Calculated properties

formula	symmetry	method	result
As2Ni4P2PdRh3	Amm2	r2SCAN	volume of the unit cell 304.4 Å³; number of formula units Z 2; volume per atom 12.68 Å³
NiPd3	Cmmm	PBEsol	volume of the unit cell 109.5 Å³; number of atoms in the cell 8